{"formula": "FeMg2Pt3", "sg": "P4/mmm", "xc": "r2SCAN meta-GGA", "unit-cell volume (Z = 1) [Å³]": 90.44, "volume per atom [Å³]": 15.07}
{"formula": "Cu4Ge4Zr3", "sg": "Immm", "xc": "DFT (PBEsol)", "unit-cell volume (Z = 2) [Å³]": 338.6}